DFT results

According to r²SCAN+D3(BJ), HfNbSnS6 (P-31c) has a volume of the unit cell (18 atoms) of 396.3 Å³ and a volume per atom of 22.02 Å³.